Calculated properties

With r2SCAN+rVV10, we obtain for C3H3O3N2Br (space group P21/m) a distance to the convex hull of 672 meV atom⁻¹, an E_coh of 4.22 eV atom⁻¹ and a density of 2.36 g/cm^3. With r²SCAN, we obtain for BaZnOSe (space group Cmcm) a distance to the convex hull of 25 meV atom⁻¹, an E_coh of 4.21 eV atom⁻¹ and a density of 5.91 g/cm^3. With r2SCAN+rVV10, we obtain for C₁₂H₁₀Na₂O₆P₂ (space group C2/c) a distance to the convex hull of 125 meV atom⁻¹, an E_coh of 5.19 eV atom⁻¹ and a density of 1.85 g/cm^3. Calculations on Np₂RbSe₆Tl₃ (space group C2/m) with r2SCAN+rVV10 yield a distance to the convex hull of 49 meV atom⁻¹, an E_coh of 3.99 eV atom⁻¹, a density of 7.33 g/cm^3 and a formation energy per atom including spin-orbit coupling of -1.115 eV atom⁻¹. Calculations on bismuth monosulfide (space group Pnma) with r2SCAN+rVV10 yield a distance to the convex hull of 117 meV atom⁻¹, an E_coh of 3.07 eV atom⁻¹, a density of 7.27 g/cm^3 and a formation energy per atom including spin-orbit coupling of -0.183 eV atom⁻¹. In experiments on BiS (phase not stated), the density is 7.7 g/cm³. With r2SCAN+rVV10, we obtain for Br₅Cs₆I (space group C2/m) a distance to the convex hull of 46 meV atom⁻¹, an E_coh of 3.10 eV atom⁻¹, a density of 3.77 g/cm^3 and a formation energy per atom including spin-orbit coupling of -1.967 eV atom⁻¹. Calculations on AlCuGeS₄ (space group I4̄) with r²SCAN yield a distance to the convex hull of 3 meV atom⁻¹, an E_coh of 4.04 eV atom⁻¹ and a density of 3.44 g/cm^3. When AlCuGeS4 (tetragonal) is measured, the density is 3.4 g/cm³ (calculated from lattice parameters, X-ray). Calculations on Ba₆PRh₂ (space group C2/m) with r2SCAN+rVV10 yield a distance to the convex hull of 31 meV atom⁻¹, an E_coh of 3.64 eV atom⁻¹ and a density of 5.42 g/cm^3. With r2SCAN+U, we obtain for CrO₄Sn (space group P2₁/c) a distance to the convex hull of 69 meV atom⁻¹, a density of 6.04 g/cm^3 and a formation energy per atom including spin-orbit coupling of -1.949 eV atom⁻¹. With r2SCAN+U, we obtain for Mn₂O₄V (space group Cm) a distance to the convex hull of 75 meV atom⁻¹ and a density of 4.75 g/cm^3. Calculations on RhSe₄Ta (space group Pmn2₁) with r2SCAN+rVV10 yield a distance to the convex hull of 0.0 meV atom⁻¹, an E_coh of 4.95 eV atom⁻¹, a density of 7.59 g/cm^3 and a formation energy per atom including spin-orbit coupling of -0.786 eV atom⁻¹. With r²SCAN, we obtain for O₈PmSe₂Tl (space group C2/m) (remark: 4f levels left out) a distance to the convex hull of 0.0 meV atom⁻¹, a density of 4.67 g/cm^3 and a formation energy per atom including spin-orbit coupling of -1.445 eV atom⁻¹.